First-principles data

- Cd4SnGe2SiAs8 (P-4): r2SCAN+rVV10 volume of the unit cell 405.6 Å³, number of formula units Z 1
- Cu3Zn2Al (P4/mmm): PBE volume of the unit cell 78.15 Å³, number of formula units Z 1, volume per atom 13.02 Å³